First-principles data

At the r2SCAN level, UCaBa2O6 (space group P21/c) shows a maximum phonon frequency of 731 cm^-1, an average phonon frequency of 263 cm^-1, a Debye temperature θD from the average phonon frequency of 504 K, a largest gap in the vibrational density of states (VDOS) of 58 cm^-1, a zero-point energy of 48.8 meV/atom and a constant-volume specific heat (Cv, 298 K) of 0.327 J g⁻¹ K⁻¹.
At the r2SCAN level, Ba2SiO4 (space group P21/m) shows a maximum phonon frequency of 955 cm^-1, a highest zone-centre LO frequency of 955 cm^-1, an average phonon frequency of 352 cm^-1, a Debye temperature θD from the average phonon frequency of 675 K, a largest gap in the vibrational density of states (VDOS) of 261 cm^-1 and a zero-point energy of 65.5 meV/atom.
At the r2SCAN+U level, Y2MnSnO6 (space group R3) shows a maximum phonon frequency of 629 cm^-1, a highest zone-centre LO frequency of 626 cm^-1, an average phonon frequency of 322 cm^-1, a Debye temperature θD from the average phonon frequency of 619 K, a largest gap in the vibrational density of states (VDOS) of 10 cm^-1 and a zero-point energy of 60.0 meV/atom.
At the r2SCAN level, ZnLu2O4 (space group C2/m) shows a maximum phonon frequency of 753 cm^-1, a highest zone-centre LO frequency of 753 cm^-1, an average phonon frequency of 309 cm^-1, a Debye temperature θD from the average phonon frequency of 592 K, a largest gap in the vibrational density of states (VDOS) of 20 cm^-1 and a zero-point energy of 57.4 meV/atom.
According to r2SCAN, β-Ga2Se3 (space group Cc) has a maximum phonon frequency of 298 cm^-1, a highest zone-centre LO frequency of 298 cm^-1, an average phonon frequency of 159 cm^-1, a Debye temperature θD from the average phonon frequency of 305 K, a largest gap in the vibrational density of states (VDOS) of 20 cm^-1 and a zero-point energy of 29.6 meV/atom.
At the r2SCAN level, Ir2SrBa3O9 (space group C2/c) (remark: may be too low, without LO-TO splitting) shows a maximum phonon frequency of 767 cm^-1.
According to r2SCAN, PtCu3O6 (space group R3) (remark: may be too low, without LO-TO splitting) has a maximum phonon frequency of 622 cm^-1.
According to r2SCAN, ZnBa3ON2 (space group P4/mmm) has a maximum phonon frequency of 726 cm^-1, a highest zone-centre LO frequency of 719 cm^-1, an average phonon frequency of 195 cm^-1, a Debye temperature θD from the average phonon frequency of 375 K, a largest gap in the vibrational density of states (VDOS) of 203 cm^-1 and a zero-point energy of 36.4 meV/atom.
According to r2SCAN+U, Co3Ca2O8 (space group P-1) has a maximum phonon frequency of 727 cm^-1, a highest zone-centre LO frequency of 722 cm^-1, an average phonon frequency of 410 cm^-1, a Debye temperature θD from the average phonon frequency of 787 K, a largest gap in the vibrational density of states (VDOS) of 0 cm^-1 and a zero-point energy of 76.3 meV/atom.
At the r2SCAN level, Cs2Na2IrO4 (space group C2/m) shows a maximum phonon frequency of 718 cm^-1, an average phonon frequency of 238 cm^-1, a Debye temperature θD from the average phonon frequency of 457 K, a largest gap in the vibrational density of states (VDOS) of 132 cm^-1, a zero-point energy of 44.3 meV/atom and a constant-volume specific heat (Cv, 298 K) of 0.342 J g⁻¹ K⁻¹.
At the r2SCAN level, HfLaSbO6 (space group P-31c) shows a maximum phonon frequency of 683 cm^-1, a highest zone-centre LO frequency of 683 cm^-1, an average phonon frequency of 347 cm^-1, a Debye temperature θD from the average phonon frequency of 665 K, a largest gap in the vibrational density of states (VDOS) of 58 cm^-1 and a zero-point energy of 64.5 meV/atom.
According to r2SCAN, TlFeS2 (space group C2/m) has a maximum phonon frequency of 395 cm^-1, a highest zone-centre LO frequency of 393 cm^-1, an average phonon frequency of 172 cm^-1, a Debye temperature θD from the average phonon frequency of 329 K, a largest gap in the vibrational density of states (VDOS) of 31 cm^-1 and a zero-point energy of 31.9 meV/atom.